DFT results

(110) Sr<sub>3</sub>Ga<sub>2</sub>P<sub>4</sub> surface (C2/c), terminated by Sr over P, from the bulk band edges / HSE06 / conduction band minimum below the vacuum level 1.51 eV
(001) CaGa<sub>2</sub>S<sub>4</sub> surface (Fddd), terminated by half a layer of Ca over S, from the bulk band edges / r²SCAN / conduction band minimum below the vacuum level 1.87 eV